{"compound": "ordered MoAs0.5P0.5", "space_group": "Imm2", "system": "in the unit cell of Ta2AsP", "method": "HISS", "mean density of states in a window of roughly ±0.2 eV centred on EF [states/eV per atom]": 0.449, "mean carrier speed at the Fermi energy [10⁵ m/s]": 4.809}
{"compound": "Ti-Pd-Pt compound Ti5PdPt2", "space_group": "P-4m2", "method": "r2SCAN", "reflectivity at 450 nm [%]": 51, "reflectivity at 550 nm [%]": 52, "reflectivity at 633 nm [%]": 59, "reflectivity at 650 nm [%]": 59}